Simulation summary

At the r²SCAN+rVV10 level, AuMnRbS<sub>2</sub> (Cmme) shows a S 3p orbital occupancy per atom of 5.0 and a VBM-referenced center of mass of the occupied S 3p partial DOS of -3.16 eV.
According to r2SCAN, SnPt<sub>12</sub>Hf<sub>3</sub> (P4/mmm) has a Sn 5p orbital occupancy per atom of 2.5 and a tin 5p band centre (filled states only, Fermi level at zero) of -5.41 eV.
According to r2SCAN, SnGa<sub>2</sub>Au<sub>5</sub>La (P4/mmm) has a Sn 5p orbital occupancy per atom of 2.9 and a tin 5p band centre (filled states only, Fermi level at zero) of -3.67 eV.
At the r2SCAN level, Mg2Pd3Au2 (C2/m) shows a Pd 4d orbital occupancy per atom of 9.6, a palladium 4d band centre (filled states only, Fermi level at zero) of -2.62 eV, an Au 5d orbital occupancy per atom of 9.8 and a gold 5d band centre (filled states only, Fermi level at zero) of -4.74 eV.
At the r2SCAN level, LaCu3Zn2 (Cmcm) shows a La 5d orbital occupancy per atom of 2.6, a lanthanum 5d band centre (filled states only, Fermi level at zero) of -2.30 eV, a La 4f orbital occupancy per atom of 0.2, a lanthanum 4f band centre (filled states only, Fermi level at zero) of -1.81 eV, a Cu 3d orbital occupancy per atom of 9.8 and a copper 3d band centre (filled states only, Fermi level at zero) of -3.20 eV.
According to r²SCAN+rVV10, C<sub>12</sub>H<sub>12</sub>CuN<sub>2</sub>O<sub>8</sub> (P-1) has a N 2p orbital occupancy per atom of 3.6, a VBM-referenced center of mass of the occupied N 2p partial DOS of -5.24 eV, a H 1s orbital occupancy per atom of 0.5, a VBM-referenced center of mass of the occupied H 1s partial DOS of -6.80 eV, a Cu 3d orbital occupancy per atom of 9.2 and a VBM-referenced center of mass of the occupied Cu 3d partial DOS of -2.16 eV.
At the r2SCAN level, Eu<sub>3</sub>Ba<sub>2</sub>Si<sub>7</sub> (P-62m) shows a Si 3p orbital occupancy per atom of 3.0 and a silicon 3p band centre (filled states only, Fermi level at zero) of -3.01 eV.
According to r2SCAN, Pt<sub>7</sub>YSb<sub>2</sub> (I4/mmm) has a Sb 5p orbital occupancy per atom of 3.2 and an antimony 5p band centre (filled states only, Fermi level at zero) of -4.92 eV.